tetragonal AgCd2GaSe4 in I-42m by OFR2 → harmonic average of the effective mass of holes over crystal directions 0.213 m₀
orthorhombic TlSrVO4 in P2_12_12_1 by r2SCAN with spin–orbit coupling → spin-splitting energy ΔE (VB) 2 meV, CB spin splitting 30 meV, k-linear conduction-band spin-splitting coefficient 0.23 eV Å
monoclinic LiYO2, for T = 600 K by DFT-r2SCAN → frequency ω at which the normalized cumulative κL of 100 nm grains reaches 50% 84 cm^-1, frequency ω at which the normalized cumulative κL of 100 nm grains reaches 90% 285 cm^-1
T′-lanthanum copper oxide in I4/mmm by DFT-r2SCAN → B/G 2.14, longitudinal sound velocity 5.81 km s⁻¹, S-wave velocity VS 3.11 km s⁻¹, average acoustic velocity 3.48 km s⁻¹, Debye characteristic temperature 426 K, minimum lattice thermal conductivity κ_min 1.1 W/(m·K) [measured: La2CuO4 (Cmce): longitudinal speed of sound 5.04 km/s (dense ceramic), transverse speed of sound 2.84 km/s (ceramic); La2CuO4 (phase not stated): Debye temperature 385 K (calorimetric, nonsuperconducting)]